First-principles data

Rb2B2P2O9 (space group P-1) by DFT-r2SCAN → effective hole mass along a direction 5 degrees from the crystallographic b axis 4.6 m_e, effective mass of holes at 19° to the bc-plane normal 6.6 m_e, m* of holes at 2° from the normal to (001) 47 m_e
RbFeBP2O8(OH) (space group P21/c) by r2SCAN+U → hole effective mass at 12° from [101] 4.8 m_e, m*h,b 12 m_e, hole effective mass at 13° from [10−1] 23 m_e